Calculated properties

r²SCAN run on W2MnB2 (space group P4/mbm) finished: largest atomic moment = 2.43 μB, magnetisation = 0.00 T, size of the spin polarisation at Fermi level = 0.00 %, lead of parallel spins over the best other order = -38 meV per magnetic atom